DFT results

MnAu2 (I4/mmm, No. 139) / r²SCAN / energy above hull 0.0 meV/atom / cohesive energy 3.66 eV/atom / states at Fermi level 0.32 per eV per atom / unenhanced Sommerfeld coefficient 2.25 mJ/(mol K²) / density 14.84 g/cm³ / formation energy with spin-orbit coupling -0.313 eV/atom [experiment: density = 15.33 g/cm³ (body-centred tetragonal, powder, Debye-Scherrer X-ray diffraction)]
Mn2CoIn (Imm2, No. 44) / r²SCAN / energy above hull 124 meV/atom / cohesive energy 3.44 eV/atom / states at Fermi level 0.35 per eV per atom / unenhanced Sommerfeld coefficient 3.32 mJ/(mol K²) / density 7.78 g/cm³
Ag4SnSe4 (Cmcm, No. 63) / r2SCAN+rVV10 / energy above hull 57 meV/atom / cohesive energy 3.17 eV/atom / states at Fermi level 0.01 per eV per atom / unenhanced Sommerfeld coefficient 0.18 mJ/(mol K²) / density 6.35 g/cm³ / formation energy with spin-orbit coupling -0.172 eV/atom
ScCoC (C2/m, No. 12) / r²SCAN / energy above hull 114 meV/atom / cohesive energy 5.77 eV/atom / states at Fermi level 0.36 per eV per atom / unenhanced Sommerfeld coefficient 2.55 mJ/(mol K²) / density 5.32 g/cm³
BaCu5AuP2 (P4/mmm, No. 123) / r²SCAN / energy above hull 0.0 meV/atom / cohesive energy 3.94 eV/atom / states at Fermi level 0.22 per eV per atom / unenhanced Sommerfeld coefficient 4.77 mJ/(mol K²) / density 7.83 g/cm³ / formation energy with spin-orbit coupling -0.417 eV/atom
HfTiSnC (P63mc) / r²SCAN / energy above hull 19 meV/atom / cohesive energy 6.28 eV/atom / states at Fermi level 0.40 per eV per atom / unenhanced Sommerfeld coefficient 3.80 mJ/(mol K²) / density 9.19 g/cm³ / formation energy with spin-orbit coupling -0.798 eV/atom
MoCr4Al (F-43m, No. 216) / r²SCAN / energy above hull 246 meV/atom / cohesive energy 3.74 eV/atom / states at Fermi level 0.55 per eV per atom / unenhanced Sommerfeld coefficient 7.74 mJ/(mol K²) / density 7.23 g/cm³
Ba6CuIn2N (C2/m, No. 12) / r²SCAN / energy above hull 74 meV/atom / cohesive energy 2.94 eV/atom / states at Fermi level 0.58 per eV per atom / unenhanced Sommerfeld coefficient 13.7 mJ/(mol K²) / density 4.80 g/cm³